Simulation summary

1. α-Ta2C (space group P-3m1), at 6 GPa: GGA-PBEsol S_298.15 70.44 J/(mol K); vs experiment: Ta2C (P-3m1) at ambient pressure: standard entropy 83.68 J/(mol K) (298 K)
2. trigonal In2AlN3 (space group P3m1, #156): GGA-PBEsol S_298.15 114.42 J/(mol K)
3. trigonal Al3P2N (space group P3m1, #156): PET-OMAD-S (machine-learned potential) S_298.15 119.52 J/(mol K)
4. hcp Ru (space group P63/mmc): PET-OMAD-S (machine-learned potential) S_298.15 26.82 J/(mol K); vs experiment: standard entropy 28.9 J/(mol K) (hcp, 298 K)
5. D022 TaGa3: GGA-PBEsol S_298.15 137.60 J/(mol K)
6. α-rhombohedral boron (B): GGA-PBEsol S_298.15 5.288 J/(mol K); vs experiment: B (β, R-3m): standard entropy 5.86 J/(mol K) (298.15 K)
7. AlB2-type NbB2 (space group P6/mmm), at 8 GPa: GGA-PBEsol S_298.15 37.08 J/(mol K); vs experiment: NbB2 (hexagonal, P6/mmm) at ambient pressure: standard entropy 37.4 J/(mol K) (298 K)
8. AlB2-type LuB2 (space group P6/mmm): GGA-PBEsol S_298.15 50.37 J/(mol K)